formula & space group & method & softest zone-centre optic mode frequency (r²SCAN+U, negative when imaginary) [cm^-1] & max. phonon frequency at q = 0 (r2SCAN+U, without NAC) [cm^-1] & r2SCAN+U frequency of the lowest cell-doubling zone-boundary phonon (imaginary modes listed as negative) [cm^-1] & largest imaginary phonon frequency (r2SCAN+U, reported as negative, 0 if none) [cm^-1] & phonon ω$_{max}$ (r2SCAN+U) [cm^-1] & ⟨ω$_{ph}$⟩ (r2SCAN+U) [cm^-1] \\
\hline
Sr$_{2}$Pb$_{2}$CuFeO$_{6}$ & Pnc2 & harmonic phonons (r2SCAN+U, with PBEsol+U's Born charges) & 46 & 721 & 16 & 0 & 724 & 246 \\